DFT results

r2SCAN with HSE06's shift gives glassy Se-Sb-Ge (34 at.% Sb and 17 at.% Ge, balance Se) (remark: a learned potential made the glass) a refractive index n at λ = 1550 nm of 3.818.